DFT results

As measured, Y2Co17 (R-3m) has a saturation moment per atom of 1.42 μB (Th2Zn17 type). r2SCAN predicts that Y2Co17 (R-3m) has a net moment of 1.5 μB per atom.